Calculated properties

At the r2SCAN+U level, SrCu3Mn4O12 (Im-3) (remark: without LO-TO splitting) shows a highest zone-center phonon of 652 cm-1.
According to HSE06 hybrid DFT, ordered InP₀.₅As₀.₂₅Sb₀.₂₅ (P3m1) (-2% biaxial strain in the (0001) plane) has a calculated band gap of 0.00 eV.
According to r2SCAN meta-GGA, AgHg2BS4 (Pmn21) has a bulk over shear modulus of 3.13, a longitudinal sound speed of 3.85 km/s, a transverse sound speed of 1.83 km/s, a mean sound speed of 2.05 km/s, a Debye temperature of 222 K and a minimum lattice thermal conductivity of 0.55 W/(m K).
According to BLYP, KAg₂SbS₄ (I-42m) (remark: it relaxed far from the starting structure) has a formation energy of -0.43 eV/atom.
At the r2SCAN+D3(BJ) level, BaSn₂N₂ (barium tin nitride) (R-3m) shows a volume of 19.5 Å³/atom.
According to r2SCAN meta-GGA, a (011) slab of LiIrB (lithium iridium boride) (Fddd) (terminated by Li over Ir) has a work function of 3.40 eV.
According to r2SCAN meta-GGA, MnRh4Ir (Cmmm) has an interband ε2 (3 eV) of 22 and an interband ε2 (5 eV) of 4.9.
At the r2SCAN+rVV10 level, the Mg₂Si(110) [Fm-3m]/Ag₂SiO₃(011) [P2₁2₁2₁] interface shows a work of separation of 2.60 J/m², a shortest distance across of 1.97 Å and an interface dipole of -0.28 eV.
At the r2SCAN+U level, Ra₃Y₂Cu₂PtO₁₀ (C2/m) (remark: One compound that might be among its lowest competing phases, Ra14Y7Cu20O42 (structure by analogy, space group P1, with 83 atoms in its primitive cell), went uncalculated, so the energy above the hull may be too low) shows an energy above hull of 0.0 meV/atom.
According to r2SCAN meta-GGA, YScTeO₆ (P-31c) has a shear modulus of 73.9 GPa, a Young's modulus of 190 GPa, a Poisson ratio of 0.29, a density of 5.11 g/cm³, a hydrostatic bulk modulus of 144 GPa and a universal anisotropy index of 0.46.
According to r2SCAN+rVV10, TaSeS (P-3m1) has an elastic constant (C11) of 186 GPa, an elastic constant (C12) of 58.2 GPa, an elastic constant (C13) of 8.7 GPa, an elastic constant (C33) of 43.8 GPa, an elastic constant (C44) of 10.7 GPa and an elastic constant (C14) of -0.5 GPa.
According to r2SCAN+rVV10, P63/mmc BN(0001) on Cmc21 Ag2GeS3(010) has a work of separation of 0.30 J/m², a shortest distance across of 3.20 Å and an interface dipole of -0.33 eV.
According to optB86b-vdW, rock-salt NaBr has a formation energy of -1.63 eV/atom. Experiment gives it a formation enthalpy of -361.4 kJ/mol (B1, 298 K).
At the r2SCAN+rVV10 level, LiSbTe₂ (R-3m) shows a formation energy of -0.50 eV/atom.
At the HSE06 + spin-orbit coupling level, conduction electrons in AgHg₂InS₄ (silver mercury indium sulfide) (Cm) shows a highest power factor over relaxation time (300 K) of 1.3 ×10¹⁰ W/(m K² s), a highest power factor over relaxation time (600 K) of 3.5 ×10¹⁰ W/(m K² s) and a highest power factor over relaxation time (900 K) of 6.4 ×10¹⁰ W/(m K² s).
According to r2SCAN + spin-orbit coupling, p-type carriers in 6H-ZnS (P6₃mc) has a highest power factor over relaxation time (600 K) of 25 ×10¹⁰ W/(m K² s) and a highest power factor over relaxation time (900 K) of 46 ×10¹⁰ W/(m K² s).
At the r2SCAN meta-GGA level, BaZn₁₂ intermetallic (I4/mmm) shows an interband ε2 (0.5 eV) of 106, an interband ε2 (0.75 eV) of 66, an interband ε2 (1 eV) of 56, an interband ε2 (1.25 eV) of 53, an interband ε2 (1.5 eV) of 49 and an interband ε2 (2 eV) of 36.
At the r2SCAN+U level, Na₂NiSnF₈ (sodium nickel tin fluoride) (Cmmm) shows an electron mass (along c) of 0.74 m_e, an electron mass (along a) of 0.84 m_e and an electron mass (along b) of 0.91 m_e.
At the r2SCAN meta-GGA level, Y₃Pt₂Zn₄ intermetallic (C2/m) shows a mean Bader basin volume (Y) of 15.4 Å³, a mean Bader basin volume (Pt) of 28.4 Å³ and a mean Bader basin volume (Zn) of 18.7 Å³.
According to r2SCAN meta-GGA, Zr₂(PO₄)₂(SO₄) (Cc) has a distance to the next valence band of 0.05 eV.
According to r2SCAN meta-GGA, Pd₅TlAs (palladium thallium arsenide) (P4/mmm) has a rms displacement at 298 K (Pd, c) of 0.082 Å, a rms displacement at 298 K (Pd, perpendicular to c) of 0.085 Å, a rms displacement at 298 K (Tl, c) of 0.083 Å, a rms displacement at 298 K (Tl, perpendicular to c) of 0.082 Å, a rms displacement at 298 K (As, c) of 0.077 Å and a rms displacement at 298 K (As, perpendicular to c) of 0.073 Å.
At the r2SCAN+rVV10 level, Y₆Te₃Se₂S (C2/m) shows a wavelength (dip in reflectance) of 410 nm and a reflectance (dip in reflectance) of 17 %.
At the r2SCAN+rVV10 level, the GaP(110) [F-43m]/SrZrO₃(100) [Pm-3m] interface shows a work of separation of 0.83 J/m², a shortest distance across of 1.89 Å and an interface dipole of 1.36 eV.
At the r2SCAN meta-GGA level, HfZr₂Pd₄Sb₄ (hafnium zirconium palladium antimonide) (I-42m) shows a vibrational free energy (50 K) of 26 meV/atom, a vibrational free energy (100 K) of 22 meV/atom, a vibrational free energy (200 K) of 1 meV/atom, a vibrational free energy (298 K) of -32 meV/atom, a vibrational free energy (600 K) of -175 meV/atom and a vibrational free energy (1000 K) of -424 meV/atom.